r2SCAN meta-GGA predicts that orthorhombic MgSrSi2 (Pnma, no. 62) has an energy above hull of 33 meV/atom, a cohesive energy of 3.59 eV/atom, a states at Fermi level of 0.29 per eV per atom, an unenhanced Sommerfeld coefficient of 2.72 mJ/(mol K²) and a density of 3.07 g/cm³.
PBEsol+DMFT gives monoclinic PdCo3Te8 (C2/m, no. 12) (uniaxial strain ∥ [010]: -1.6%) an electronic heat capacity coefficient γ of 13.73 mJ/(mol K²).
r2SCAN meta-GGA predicts that cubic Al4MgCa (F-43m, no. 216) has an energy above hull of 25 meV/atom, a cohesive energy of 3.19 eV/atom, a states at Fermi level of 0.41 per eV per atom, an unenhanced Sommerfeld coefficient of 5.88 mJ/(mol K²) and a density of 2.39 g/cm³.
r2SCAN meta-GGA gives Mg2Pt3Zn2 (C2/m) an energy above hull of 78 meV/atom, a cohesive energy of 4.01 eV/atom, a states at Fermi level of 0.30 per eV per atom, an unenhanced Sommerfeld coefficient of 4.90 mJ/(mol K²), a density of 11.17 g/cm³ and a formation energy with spin-orbit coupling of -0.628 eV/atom.
r2SCAN meta-GGA gives cubic Pt3Y2La2 (I213, no. 199) an energy above hull of 43 meV/atom, a cohesive energy of 5.86 eV/atom, a states at Fermi level of 0.79 per eV per atom, an unenhanced Sommerfeld coefficient of 12.95 mJ/(mol K²), a density of 9.69 g/cm³ and a formation energy with spin-orbit coupling of -1.106 eV/atom.
r2SCAN meta-GGA gives orthorhombic CoLa2N3 (Immm, no. 71) an energy above hull of 0.0 meV/atom, a cohesive energy of 5.56 eV/atom, a states at Fermi level of 0.25 per eV per atom, an unenhanced Sommerfeld coefficient of 3.48 mJ/(mol K²) and a density of 7.10 g/cm³.
PBEsol+DMFT gives Z phase (CrTaN) an electronic heat capacity coefficient γ of 2.907 mJ/(mol K²).
r2SCAN+rVV10 gives TaNbOx glass (Ta:Nb = 59:41) (remark: a learned potential made the glass) a vibrational entropy at 300 K of 2.44 k_B per atom and a zero-point energy of 71.4 meV/atom.
PBEsol+DMFT predicts that a slab cut parallel to the (001) plane of TiDyGe (~8 Å thick) has an electronic heat capacity coefficient γ of 8.220 mJ/(mol K²).
r2SCAN meta-GGA gives cubic ZnBa2SbO6 (Fm-3m, no. 225) an energy above hull of 60 meV/atom, a cohesive energy of 4.67 eV/atom, a states at Fermi level of 0.65 per eV per atom, an unenhanced Sommerfeld coefficient of 15.3 mJ/(mol K²), a density of 6.73 g/cm³ and a formation energy with spin-orbit coupling of -2.154 eV/atom.
r2SCAN meta-GGA predicts that tetragonal In2LaBa (P4/mmm, no. 123) has an energy above hull of 36 meV/atom, a cohesive energy of 3.28 eV/atom, a states at Fermi level of 0.54 per eV per atom, an unenhanced Sommerfeld coefficient of 5.08 mJ/(mol K²) and a density of 6.04 g/cm³.
As measured, V4O7 (P-1) has a standard entropy of 218 J/(mol K) (298 K). harmonic phonons in HSE06 (with PBEsol+U's Born charges) gives Magnéli phase tetravanadium heptoxide (V4O7) a vibrational entropy at 298 K by HSE06 of 163 J/(mol K), a harmonic heat capacity at 298 K by HSE06 of 199 J/(mol K), a ratio of the lowest phonon gap's upper edge to its lower (1 if there is no gap) by HSE06 of 1.01, a highest phonon at Γ without the LO shift by HSE06 of 828 cm⁻¹, a most imaginary phonon (negative, or 0 if there is none) by HSE06 of 0 cm⁻¹ and a lowest optical phonon at Γ (negative if imaginary) by HSE06 of 167 cm⁻¹.
PET-MAD, harmonic, on a structure that the potential relaxed and DFT didn't gives orthorhombic PdSi6 (Cmcm, no. 63) a ratio of the lowest phonon gap's upper edge to its lower (1 if there is no gap) by a learned potential of 1, a zero-point energy by a learned potential of 56.0 meV per atom and a vibrational entropy at 298 K by a learned potential of 151.2 J/(mol K).
PBEsol+DMFT at 600 K with a fixed double counting gives rhombohedral Al9Ni3Gd (R32, no. 155) a magnetic ions' share of the states at the poorer edge of the gap by DMFT, taken as 0 if there is no gap or a wide band sets it of 0.00 % and an electronic heat capacity coefficient by DMFT of 6.07 mJ/(mol K²).
r2SCAN+U, harmonic, at constant volume gives orthorhombic Cu2CaO2 (Pnma, no. 62) (element: Ca) a harmonic heat capacity at 298 K by r2SCAN+U of 104.5 J/(mol K).
r2SCAN meta-GGA gives hexagonal Sn2Pd3Ba (P6/mmm, no. 191) an energy above hull of 53 meV/atom, a cohesive energy of 4.12 eV/atom, a states at Fermi level of 0.64 per eV per atom, an unenhanced Sommerfeld coefficient of 9.06 mJ/(mol K²), a density of 8.49 g/cm³ and a formation energy with spin-orbit coupling of -0.642 eV/atom.
GGA-PBEsol predicts that tetragonal WCa2SeO8 (I-4, no. 82) has a mean electronic relative permittivity of 3.704, a mean linear thermal expansion coefficient at 300 K of 12.60 10⁻⁶/K, a mean Grüneisen parameter at 300 K of 1.311, a heat capacity at constant pressure at 300 K of 228.0 J/(mol K), an entropy at 298.15 K of 241.9 J/(mol K) and a long-wavelength refractive index (mean over directions) of 1.925.
r2SCAN meta-GGA gives tetragonal In2ZnMgBa (I-4m2, no. 119) an energy above hull of 68 meV/atom, a cohesive energy of 2.39 eV/atom, a states at Fermi level of 0.40 per eV per atom, an unenhanced Sommerfeld coefficient of 4.70 mJ/(mol K²) and a density of 5.47 g/cm³.
r2SCAN meta-GGA gives tetragonal Mn2YSi2 (I4/mmm, no. 139) a vibrational entropy (50 K) of 5.0 J/(mol K), a vibrational entropy (100 K) of 27.0 J/(mol K), a vibrational entropy (200 K) of 79.0 J/(mol K), a vibrational entropy (298 K) of 120.0 J/(mol K), a vibrational entropy (600 K) of 201.5 J/(mol K) and a vibrational entropy (1000 K) of 264.0 J/(mol K).
PBEsol+DMFT predicts that orthorhombic Pd2V2Hf (Cmcm, no. 63) has an electronic heat capacity coefficient γ of 14.465 mJ/(mol K²).
In the lab, BaWO4 (I41/a) shows a linear thermal expansion coefficient of 23 10⁻⁶/K (tetragonal, along c), a heat capacity of 133.8 J/(mol K) (298 K) and a standard entropy of 152 J/(mol K) (tetragonal). r2SCAN meta-GGA gives scheelite-type barium tungstate (BaWO4) a mean linear thermal expansion coefficient at 300 K of 11.50 10⁻⁶/K, a mean Grüneisen parameter at 300 K of 1.141, a heat capacity at constant pressure at 300 K of 117.42 J/(mol K) and an entropy at 298.15 K of 153.84 J/(mol K).
PBEsol+DMFT predicts that orthorhombic VW3Se4Te4 (Pmm2, no. 25) has an electronic heat capacity coefficient γ of 8.66 mJ/(mol K²).
r2SCAN meta-GGA gives tetragonal VNb4Si3 (I4/mcm, no. 140) an energy above hull of 10 meV/atom, a cohesive energy of 6.26 eV/atom, a states at Fermi level of 0.41 per eV per atom, an unenhanced Sommerfeld coefficient of 7.68 mJ/(mol K²) and a density of 6.87 g/cm³.
r2SCAN meta-GGA gives monoclinic InAuLa4 (P21/m, no. 11) an energy above hull of 37 meV/atom, a cohesive energy of 4.12 eV/atom, a states at Fermi level of 1.01 per eV per atom, an unenhanced Sommerfeld coefficient of 14.22 mJ/(mol K²), a density of 7.58 g/cm³ and a formation energy with spin-orbit coupling of -0.538 eV/atom.